First-principles data

rutile VO₂ (110) (space group P4₂/mnm), 6.4 Å film
functional: PBEsol+DMFT
coefficient of the T-linear term in the electronic heat capacity: 26.532 mJ/(mol K²)

TaNiCo₄ (space group F4̄3m)
functional: PBEsol+DMFT
coefficient of the T-linear term in the electronic heat capacity: 69.60 mJ/(mol K²)

D022 VAl₃, +3.6% shear strain between [100] and [001]
functional: PBEsol+DMFT
coefficient of the T-linear term in the electronic heat capacity: 3.100 mJ/(mol K²)

La5RhGa2 (space group Pbam)
functional: DFT-r2SCAN
ΔE_hull: 6 meV/atom
cohesive energy: 4.44 eV per atom
DOS at EF: 0.88 per eV per atom
γ_band: 16.56 mJ/(mol K²)
theoretical density: 6.57 g/cm3

NbRuPtCu (space group Pmmm)
functional: PBEsol+DMFT
coefficient of the T-linear term in the electronic heat capacity: 2.296 mJ/(mol K²)

TiV5Au2 (space group P-4m2)
functional: DFT-r2SCAN
ΔE_hull: 15 meV/atom
cohesive energy: 4.54 eV per atom
DOS at EF: 0.91 per eV per atom
γ_band: 17.04 mJ/(mol K²)
theoretical density: 9.72 g/cm3
energy of formation including the spin-orbit interaction: -0.212 eV per atom

PtSeS (space group C2/m)
functional: r²SCAN+rVV10
heat capacity Cv at 50 K: 15.6 J/(mol K)
heat capacity Cv at 100 K: 38.7 J/(mol K)
heat capacity Cv at 200 K: 60.9 J/(mol K)
heat capacity Cv at 298 K: 68.1 J/(mol K)
heat capacity Cv at 600 K: 72.9 J/(mol K)
heat capacity Cv at 1000 K: 74.1 J/(mol K)

La₂Co₂Ge (space group C2/c)
functional: DFT-r2SCAN
ΔE_hull: 198 meV/atom
cohesive energy: 4.51 eV per atom
DOS at EF: 0.64 per eV per atom
γ_band: 7.55 mJ/(mol K²)
theoretical density: 7.58 g/cm3

Au₃Sn₂Sb₂ (space group C2/m)
functional: r²SCAN+rVV10
ΔE_hull: 59 meV/atom
cohesive energy: 3.47 eV per atom
DOS at EF: 0.38 per eV per atom
γ_band: 6.23 mJ/(mol K²)
theoretical density: 10.38 g/cm3
energy of formation including the spin-orbit interaction: -0.047 eV per atom

Ni₂PtSi (space group I4/mcm)
functional: DFT-r2SCAN
ΔE_hull: 19 meV/atom
cohesive energy: 5.40 eV per atom
DOS at EF: 0.27 per eV per atom
γ_band: 2.56 mJ/(mol K²)
theoretical density: 11.83 g/cm3
energy of formation including the spin-orbit interaction: -0.482 eV per atom

Heusler ScPt₂Al
functional: DFT-r2SCAN
ΔE_hull: 80 meV/atom
cohesive energy: 5.93 eV per atom
DOS at EF: 0.42 per eV per atom
γ_band: 3.92 mJ/(mol K²)
theoretical density: 11.98 g/cm3
energy of formation including the spin-orbit interaction: -1.150 eV per atom

KTi₅Se₈ (space group C2/m)
functional: DFT-r2SCAN
ΔE_hull: 0.0 meV/atom
cohesive energy: 4.59 eV per atom
DOS at EF: 0.42 per eV per atom
γ_band: 13.7 mJ/(mol K²)
theoretical density: 4.92 g/cm3

TiVO₃ (space group R3c)
functional: r²SCAN+U
S_vib at 50 K: 2.0 J/(mol K)
S_vib at 100 K: 12.5 J/(mol K)
S_vib at 200 K: 47.0 J/(mol K)
S_vib at 298 K: 80.5 J/(mol K)
S_vib at 600 K: 155.5 J/(mol K)
S_vib at 1000 K: 216.0 J/(mol K)

SrRuO₄ (space group I4₁/a)
functional: r²SCAN, quasi-harmonic to first order, at constant pressure, with the electrons' part, if any
CP (r²SCAN, T = 300 K): 119.4 J/(mol K)

GdYW₂Si₂C (space group Cm)
functional: DFT-r2SCAN
ΔE_hull: 0.0 meV/atom
cohesive energy: 6.44 eV per atom
DOS at EF: 0.25 per eV per atom
γ_band: 4.20 mJ/(mol K²)
theoretical density: 9.13 g/cm3
energy of formation including the spin-orbit interaction: -0.577 eV per atom

HfBe₅ (space group P6/mmm)
functional: DFT-r2SCAN
ΔE_hull: 0.0 meV/atom
cohesive energy: 4.48 eV per atom
DOS at EF: 0.25 per eV per atom
γ_band: 3.54 mJ/(mol K²)
theoretical density: 6.11 g/cm3
energy of formation including the spin-orbit interaction: -0.250 eV per atom
experiment: density = 6.006 g/cm³ (X-ray density)

V4SnTe8 (space group F-43m)
functional: PBEsol+DMFT
coefficient of the T-linear term in the electronic heat capacity: 147.9 mJ/(mol K²)

Ti₆Sn₂O (0001) (space group P3̄m1), 9.4 Å film
functional: PBEsol+DMFT
coefficient of the T-linear term in the electronic heat capacity: 42.462 mJ/(mol K²)

Rb₂In₂As₂O (space group C2/m)
functional: r²SCAN+rVV10, harmonic, at constant volume
harmonic heat capacity CV at 298 K (r2SCAN): 165.2 J/(mol K)

Sc₃MgO (space group Cm)
functional: DFT-r2SCAN
ΔE_hull: 81 meV/atom
cohesive energy: 4.57 eV per atom
DOS at EF: 0.67 per eV per atom
γ_band: 7.85 mJ/(mol K²)
theoretical density: 3.14 g/cm3

RhB (space group I4/mmm)
functional: PBEsol+DMFT
coefficient of the T-linear term in the electronic heat capacity: 0.800 mJ/(mol K²)

CaZrP2 (space group R-3m)
functional: DFT-r2SCAN
ΔE_hull: 0.0 meV/atom
cohesive energy: 5.12 eV per atom
DOS at EF: 0.11 per eV per atom
γ_band: 1.04 mJ/(mol K²)
theoretical density: 3.77 g/cm3

Hg₄CdF₁₂ (space group I4/mmm)
functional: DFT-r2SCAN
ΔE_hull: 64 meV/atom
cohesive energy: 2.34 eV per atom
DOS at EF: 0.31 per eV per atom
γ_band: 12.4 mJ/(mol K²)
theoretical density: 6.29 g/cm3
energy of formation including the spin-orbit interaction: -1.544 eV per atom

LaZn₅Al₇ (space group Imm2)
functional: DFT-r2SCAN
ΔE_hull: 64 meV/atom
cohesive energy: 2.95 eV per atom
DOS at EF: 0.36 per eV per atom
γ_band: 11.0 mJ/(mol K²)
theoretical density: 4.97 g/cm3

Y2Ru3Ir (space group R-3m)
functional: DFT-r2SCAN
ΔE_hull: 22 meV/atom
cohesive energy: 6.17 eV per atom
DOS at EF: 0.77 per eV per atom
γ_band: 10.92 mJ/(mol K²)
theoretical density: 10.53 g/cm3
energy of formation including the spin-orbit interaction: -0.460 eV per atom

Ni₂AlB₂ (space group Cmmm)
functional: PBEsol+DMFT
coefficient of the T-linear term in the electronic heat capacity: 2.765 mJ/(mol K²)

CaRh2O6 (space group P-31m), on the lattice of SrRh2O6
functional: PBEsol+DMFT
coefficient of the T-linear term in the electronic heat capacity: 56.439 mJ/(mol K²)

Ta3Si (space group P42/n)
functional: DFT-r2SCAN
ΔE_hull: 0.0 meV/atom
cohesive energy: 7.62 eV per atom
DOS at EF: 0.49 per eV per atom
γ_band: 4.64 mJ/(mol K²)
theoretical density: 14.13 g/cm3
energy of formation including the spin-orbit interaction: -0.495 eV per atom
experiment: density = 14.11 g/cm³ (PTi3 type), formation enthalpy = -37 kcal/mol (298 K)

LaFe₂Si (112̄0) (space group R3̄m), 4.0 Å film
functional: PBEsol+DMFT
coefficient of the T-linear term in the electronic heat capacity: 136.04 mJ/(mol K²)

Lu₂WO₆ (space group P2/c)
functional: first-order quasi-harmonic phonons in HSE06 (with r²SCAN's k-mesh correction)
average linear thermal expansion coefficient at room temperature (HSE06): 7.8 10⁻⁶/K
average linear CTE (300–1000 K, HSE06): 9.0 10⁻⁶/K
thermodynamic Grüneisen parameter at room temperature calculated with the HSE06 hybrid functional: 1.50
isochoric temperature derivative of pressure at room temperature from the HSE06 hybrid functional: 3.92 MPa/K
Reuss bulk modulus BR at room temperature (HSE06): 164.5 GPa
constant-pressure heat capacity Cp at room temperature (HSE06): 172.8 J/(mol K)

Ti₂NiIr (space group Fm3̄m)
functional: DFT-r2SCAN
ΔE_hull: 37 meV/atom
cohesive energy: 5.96 eV per atom
DOS at EF: 0.87 per eV per atom
γ_band: 8.16 mJ/(mol K²)
theoretical density: 10.15 g/cm3
energy of formation including the spin-orbit interaction: -0.675 eV per atom

La₂Co₂Te (space group P6₃/mmc)
functional: DFT-r2SCAN
ΔE_hull: 60 meV/atom
cohesive energy: 4.62 eV per atom
DOS at EF: 0.40 per eV per atom
γ_band: 4.75 mJ/(mol K²)
theoretical density: 6.77 g/cm3
energy of formation including the spin-orbit interaction: -0.702 eV per atom